| formula | symmetry | method | result |
|---|---|---|---|
| ScTi4N5 | Immm | r²SCAN | cell volume (20 atoms) 196.0 Å³; volume per atom 9.800 Å³ |
| Ra2TiSnO6 | Fm-3m | HSE | cell volume 550.0 Å³; number of formula units Z 4 |
| Heusler MnRh2Ge | - | r²SCAN+D4 | cell volume (Z = 4) 217.9 Å³ |
| B2 PtTi | - | GGA-PBE | cell volume 32.14 Å³; number of formula units Z 1 |